Within r2SCAN meta-GGA, tetragonal AlReRu [#99] is found to have an energy of formation of -0.40 eV/atom.

Within r2SCAN meta-GGA, tetragonal Ga3Pu5 [#140] is found to have a net moment of 3.49 μB/atom.

The (100) surface of Ba4Sr4Ca5 [I4/m] (14.8 Å film) was studied in vdW-DF2, where its work function equals 2.71 eV.

The (11-1) face of monoclinic NTiZr3 [#12] (outermost layer Zr, subsurface Zr2Ti) was studied in r2SCAN meta-GGA, where its tensile surface stress averaged over directions equals 1.5 N/m.

Within r2SCAN+rVV10, monoclinic Au2Ni2Se5 [#14] is found to have an energy of formation of -0.21 eV/atom.

The Cd–P complex (Cd(In)–P(In)) in indium phosphide was studied in r2SCAN meta-GGA, where its lowest energy found relative to the nearest pair (charge +1, 5.91 Å apart) equals 0.22 eV.

triclinic N2OZr2 [#1] was studied in HSE06 hybrid DFT, where its calculated band gap equals 2.83 eV.

monoclinic GeRhS [#4] was studied in r2SCAN meta-GGA, where its bulk modulus equals 143 GPa.

Within WC, the (100) face of monoclinic Al4CoNi2 [#12] (thickness t = 4.4 Å) (remark: doubtful: the k-mesh, or the interpolation on it, may be too coarse) is found to have a work function of 4.06 eV.

triclinic Ag2AlS4Sb [#1] was studied in r2SCAN meta-GGA, where its mean electron mass equals 0.84 m_e.

Within r2SCAN meta-GGA, orthorhombic BiPd2Sr [#33] is found to have a volume of 23.6 Å³/atom.

orthorhombic BiK2Li [#63] was studied in r2SCAN+rVV10, where its energy above hull equals 5 meV/atom, its cohesive energy equals 2.05 eV/atom, its density equals 3.33 g/cm³ and its formation energy with spin-orbit coupling equals -0.538 eV/atom.

rhombohedral Al2As7BGa4 [#160] was studied in DFT (PBEsol), where its shear modulus (Hill average) equals 43.39 GPa, its Young's modulus (Hill average) equals 109.1 GPa, its elastic constant C11 equals 134.5 GPa, its elastic constant C12 equals 46.93 GPa, its elastic constant C13 equals 37.70 GPa and its elastic constant C33 equals 160.3 GPa.

tetragonal IrPd2Zr [#123] was studied in r2SCAN meta-GGA (remark: metallic, and in good metals electrons carry most of the heat), where its bulk over shear modulus equals 2.13, its longitudinal sound speed equals 5.19 km/s, its transverse sound speed equals 2.79 km/s, its mean sound speed equals 3.11 km/s, its Debye temperature equals 369 K and its minimum lattice thermal conductivity equals 0.95 W/(m K).

orthorhombic CdSSeZn [#25] ((001) plane strained biaxially by -1.2%) was studied in PBEsol on HSE06 bands+SOC, where its electron mobility at 300 K (mean over directions) equals 524.3 cm²/(V s), its electron mobility at 300 K (in the strained plane, on average) equals 524.4 cm²/(V s), its electron mobility at 300 K (normal to the strained plane) equals 524.0 cm²/(V s), its hole mobility at 300 K (mean over directions) equals 64.25 cm²/(V s), its hole mobility at 300 K (in the strained plane, on average) equals 74.30 cm²/(V s) and its hole mobility at 300 K (normal to the strained plane) equals 44.17 cm²/(V s).

tetragonal Hf2Pd2Sn [#127] was studied in r2SCAN meta-GGA, where its interband ε2 (0.5 eV) equals 24, its interband ε2 (0.75 eV) equals 26, its interband ε2 (1 eV) equals 39, its interband ε2 (1.25 eV) equals 38, its interband ε2 (1.5 eV) equals 27 and its interband ε2 (2 eV) equals 22.